With r2SCAN, we obtain for Nb3C2 [R-3c] a minimum Nb–C interatomic distance of 2.17 Å.
With r2SCAN+U+rVV10, we obtain for the potassium thallium vanadium chloride KTl3V2Cl9 [C2/m] a minimum V–Cl interatomic distance of 2.34 Å, a minimum K–Cl interatomic distance of 2.97 Å and a minimum Tl–Cl interatomic distance of 3.28 Å.
With r2SCAN, we obtain for the lanthanum tin carbide La5Sn3C [P63/mcm] a minimum La–C interatomic distance of 2.68 Å and a minimum La–Sn interatomic distance of 3.36 Å.
Calculations on Ba4Hg3In [I4/mmm] with r2SCAN yield a minimum Ba–Hg interatomic distance of 3.61 Å and a minimum Ba–In interatomic distance of 3.64 Å.